Computed values

| Compound | Symmetry | Method | Elastic constant (C11) [GPa] | Elastic constant (C12) [GPa] | Elastic constant (C13) [GPa] | Elastic constant (C22) [GPa] | Elastic constant (C23) [GPa] | Elastic constant (C33) [GPa] |
|---|---|---|---|---|---|---|---|---|
| copper nickel tin sulfide | C2 | r2SCAN | 114 | 58.9 | 47.3 | 95.4 | 69.6 | 124 |
| Na2Cu(CO3)2·3H2O | P2_1/c | r2SCAN+rVV10 | 63.3 | 26.1 | 24.6 | 64.4 | 32.6 | 63.3 |